DFT results

| Compound | Space group | Case | Theory | Remark | Result |
|---|---|---|---|---|---|
| orthorhombic Er(SeO3)Cl | No. 62 | (010) face, outermost layer O, subsurface ErSeOCl | r²SCAN | 4f levels left out | filled surface states above valence top 0.23 eV; tensile surface stress averaged over directions 0.5 N/m |
| monoclinic Ta3Mo | No. 11 | - | r²SCAN | - | volume 17 Å³/atom |
| hexagonal MnNiGe | - | - | r2SCAN+SOC | - | orbital moments (spins along c, Ni) 0.006 μB; orbital moments (spins along a, Ni) 0.008 μB |
| monoclinic Dy3SbO3 | No. 12 | - | r2SCAN+rVV10 | 4f moments left out | net magnetic moment 0.0 μB/atom |
| Ba3MgPt2O9 | P63/mmc | - | r²SCAN | - | mean Bader charge (Ba) 1.61 e; mean Bader charge (Mg) 1.78 e; mean Bader charge (Pt) 1.70 e; mean Bader charge (O) -1.11 e |
| film of SrNb4O6(001) (P4/mmm) on Sr2ZnN2(001) (I4/mmm) | - | - | r2SCAN+rVV10 | this method failed a lab check: work of separation | work of separation 1.36 J/m² |
| non-crystalline B0.35Si0.33Al0.32O0.867N0.532 | - | - | r2SCAN+rVV10 | a learned potential made the glass | electronic dielectric constant 2.90; static dielectric constant 6.05 |
| Cr2VS4 | Cm | - | r²SCAN | - | volume 17 Å³/atom |
| L12 La3In | No. 221 | (110) face | r²SCAN | - | work function 2.8 eV |
| orthorhombic Al3P2As | No. 44 | at 3 GPa | DD-r2SCANH | - | theoretical smallest direct gap 2.444 eV |
| tetragonal TiAuAl2 | No. 123 | - | r²SCAN | - | volume 16 Å³/atom |
| rhombohedral BaSnS3 | No. 167 | - | HSE06 | - | formation energy -1.1 eV/atom |